Simulation summary

CsK2ScP2O8 (P-3m1) / PBEsol / min. optical phonon freq. at Γ (imag. as negative) 53.41 cm^-1
Y(CN$_2$)F (Cmcm) / r2SCAN / one-dimensional rms displacement of Y atoms at 0 K 0.037 Å / one-dimensional rms displacement of C atoms at 0 K 0.054 Å / one-dimensional rms displacement of N atoms at 0 K 0.059 Å / one-dimensional rms displacement of F atoms at 0 K 0.059 Å